DFT results

Ni$_5$Co (#187)
functional: MEAM (force field)
cell volume V (Z = 1): 65.77 Å³

Sc6TcO12 (R-3)
functional: r2SCAN
cell volume V (hexagonal axes, Z = 3): 642.4 Å³
volume per atom: 11.27 Å³

TaCe$_3$O$_6$Cl$_3$ (#176)
functional: PET-OMat-S (machine-learned potential)
cell volume V: 411.2 Å³
number of formula units Z: 2
volume per atom: 15.81 Å³

Ir$_2$Zr$_2$Ca (#69)
functional: MS1
cell volume V (20 atoms): 445.2 Å³
volume per atom: 22.26 Å³

Sr$_3$Ba$_3$P$_3$ICl$_2$ (#8)
functional: PET-OMat-S (machine-learned potential)
cell volume V (24 atoms): 845.9 Å³

Cu$_2$BaSi (#12)
functional: r2SCAN
cell volume V (8 atoms): 169.8 Å³

NbLi$_3$O$_4$ (#31)
functional: HSE06
cell volume V (16 atoms): 179.7 Å³

SnCuAu$_2$ (#156)
functional: PET-OMat-S (machine-learned potential)
cell volume V (Z = 1): 76.30 Å³

gamma-MoC (#187)
functional: AM05
cell volume V (Z = 1): 20.22 Å³

SnGeSi2S8 (P3)
functional: PBE
cell volume V: 382.9 Å³
number of formula units Z: 1

Ag7In3 (P3m1)
functional: PBE+D3(BJ)
cell volume V: 190.7 Å³
number of atoms in the cell: 10

Mo$_3$O$_8$ (#65)
functional: r2SCAN
cell volume V (22 atoms): 292.6 Å³

Ni8Ge3Si (Pmm2)
functional: r2SCAN
cell volume V: 135.7 Å³
number of atoms in the cell: 12

CIP (#59)
functional: PET-OMat-S+D3(BJ) (machine-learned potential)
cell volume V: 180.8 Å³
number of formula units Z: 2
volume per atom: 30.13 Å³

SnZn$_2$SiN$_4$ (#82)
functional: PET-MAD-S 1.6 (machine-learned potential)
cell volume V (16 atoms): 188.4 Å³
volume per atom: 11.77 Å³

Hg$_2$CdSe$_3$ (#36)
functional: PET-OMAD-S+D3(BJ) (machine-learned potential)
cell volume V (Z = 4): 663.6 Å³